Computed values

orthorhombic Cu<sub>2</sub>S<sub>4</sub>SnZn (Pmn2<sub>1</sub>, no. 31), Cu<sub>Zn</sub> by r²SCAN with HSE06 band edges → charge-state transition level (0/−1) referenced to the VBM 0.11 eV, charge-state transition level (0/−1) under the CBM 1.11 eV
orthorhombic Ca<sub>3</sub>Ge<sub>3</sub>Ni<sub>2</sub> (Cmcm, no. 63) by r²SCAN → Im ε<sub>inter</sub> at ħω = 3 eV 8.7, Im ε<sub>inter</sub> at ħω = 5 eV 5.7